First-principles data

Calculations on cubic AgNi4S8 (F-43m, no. 216) with r2SCAN with spin–orbit coupling yield an orbital magnetic moment of nickel with spins along the a axis of 0.007 μ_B.